Computed values

According to AM05, monoclinic MoW3 (P2/m) has a density of states within about 0.2 eV of the Fermi energy of 0.489 states/eV per atom and an average Fermi velocity of 7.262 10⁵ m/s. At the DFT-PBEsol level, rocksalt lanthanum monosulphide (P = 1 GPa) shows a density of states within about 0.2 eV of the Fermi energy of 0.541 states/eV per atom, an average Fermi velocity of 7.272 10⁵ m/s, a direction-averaged ωp of 5.919 eV and a ρ × λ (directional average) of 10.88 10⁻¹⁶ Ω m². According to DFT-PBE, CsCl-type MgRh (remark: doubtful) has a density of states within about 0.2 eV of the Fermi energy of 0.687 states/eV per atom and an average Fermi velocity of 5.541 10⁵ m/s. At the DFT-PBEsol level, C15 Rh2Sr shows a density of states within about 0.2 eV of the Fermi energy of 1.135 states/eV per atom, a shear modulus (VRH average) of 44.85 GPa, a Young's modulus (Voigt–Reuss–Hill average) of 120.2 GPa, a c11 of 175.5 GPa, a c12 of 99.94 GPa and a c44 of 50.30 GPa. At the DFT-PBEsol level, rocksalt titanium(IV) carbide (Fm-3m) (uniaxial strain ε = -0.5% along [111]) shows a density of states within about 0.2 eV of the Fermi energy of 0.150 states/eV per atom, a direction-averaged ωp of 3.612 eV, a free-carrier plasma energy in the ab plane of 3.582 eV, an intraband plasma energy for polarisation parallel to the c axis of 3.672 eV, a ρ × λ (directional average) of 23.53 10⁻¹⁶ Ω m² and a basal-plane ρλ of 24.19 10⁻¹⁶ Ω m². At the DFT (LDA) level, Hf2Si (I4/mcm) (on the lattice of Hf2Ge) shows a density of states within about 0.2 eV of the Fermi energy of 0.455 states/eV per atom. At the RPBE+SOC level, hexagonal C2CrTa (P-6m2) (P = 20 GPa) shows a density of states within about 0.2 eV of the Fermi energy of 0.616 states/eV per atom and an average Fermi velocity of 3.778 10⁵ m/s. According to WC, metallic silver (P = 9 GPa) has a density of states within about 0.2 eV of the Fermi energy of 0.253 states/eV per atom and an average Fermi velocity of 14.42 10⁵ m/s. At the PW91 level, tetragonal AgCu2Ni (I4/mmm) (remark: doubtful) shows a density of states within about 0.2 eV of the Fermi energy of 0.434 states/eV per atom. At the AM05 level, B2 YZn (Pm-3m) shows a density of states within about 0.2 eV of the Fermi energy of 1.129 states/eV per atom and an average Fermi velocity of 2.970 10⁵ m/s. At the DFT (LDA) level, hexagonal niobium diboride (uniaxial strain ε = -0.5% along [0001]) shows a density of states within about 0.2 eV of the Fermi energy of 0.330 states/eV per atom and an average Fermi velocity of 8.315 10⁵ m/s. According to DFT-PBEsol, kotulskite (palladium monotelluride) (P6_3/mmc) has a density of states within about 0.2 eV of the Fermi energy of 0.499 states/eV per atom, an average Fermi velocity of 5.886 10⁵ m/s, a direction-averaged ωp of 5.911 eV, a free-carrier plasma energy in the ab plane of 5.399 eV, an intraband plasma energy for polarisation parallel to the c axis of 6.820 eV and a ρ × λ (directional average) of 9.372 10⁻¹⁶ Ω m². According to optB86b-vdW, rhombohedral Nb2W3 (R-3m) has a density of states within about 0.2 eV of the Fermi energy of 0.468 states/eV per atom. According to DFT-PBEsol, AlB2-type yttrium diboride has a density of states within about 0.2 eV of the Fermi energy of 0.330 states/eV per atom, an average Fermi velocity of 6.010 10⁵ m/s, a shear modulus (VRH average) of 160.8 GPa, a Young's modulus (Voigt–Reuss–Hill average) of 368.2 GPa, a c11 of 381.6 GPa and a c12 of 47.54 GPa. According to LDA+SOC, rhombohedral AgAl6 (R-3) has a density of states within about 0.2 eV of the Fermi energy of 0.359 states/eV per atom. At the SCAN level, CsCl-type GaNi shows a density of states within about 0.2 eV of the Fermi energy of 0.412 states/eV per atom and an average Fermi velocity of 7.203 10⁵ m/s.